crystal	space group	functional	phonon contribution to the Helmholtz free energy (T = 50 K) [meV per atom]	phonon contribution to the Helmholtz free energy (T = 100 K) [meV per atom]	phonon contribution to the Helmholtz free energy (T = 200 K) [meV per atom]	phonon contribution to the Helmholtz free energy (T = 298 K) [meV per atom]	phonon contribution to the Helmholtz free energy (T = 600 K) [meV per atom]	phonon contribution to the Helmholtz free energy (T = 1000 K) [meV per atom]
hexagonal lanthanum oxysulfide (La2O2S)	P6_3/mmc	r2SCAN	43	41	27	4	-109	-316
triclinic AgSO4·H2O	P-1	r2SCAN+rVV10	135	133	124	110	37	-107
perovskite calcium iridate	-	r2SCAN	62	61	52	35	-53	-225
tetragonal Pt2CoCr	P4/mmm	r2SCAN	30	26	8	-22	-157	-394
tetragonal MnCuAs	P4/nmm	r2SCAN	26	21	-1	-34	-179	-431
wurtz-stannite copper zinc silicon sulfide	-	r2SCAN	44	41	26	2	-113	-324
hexagonal CuBaSb	P6_3/mmc	r2SCAN+rVV10	19	12	-16	-56	-223	-505
ScUS3	Cmcm	r2SCAN	37	34	18	-8	-131	-352
orthorhombic ScB2C2	Pbam	r2SCAN	118	118	115	107	58	-54
triclinic VSc2CaO6	P1	r2SCAN+U	67	66	59	45	-35	-196
monoclinic CuMgSe2O8	P2_1/c	r2SCAN	76	74	65	49	-34	-198
Ti4GeC3 MAX phase	-	r2SCAN	73	72	65	52	-25	-180
orthorhombic Th2B2C3	Pnnm	r2SCAN	82	80	70	54	-29	-192
β-bismuth trifluoride	-	r2SCAN	37	34	17	-10	-134	-357
tetragonal ordered Ba0.8Sr0.2O	I4/m	r2SCAN	31	27	6	-25	-162	-404
zircon-type holmium orthovanadate	-	r2SCAN	72	70	60	43	-44	-214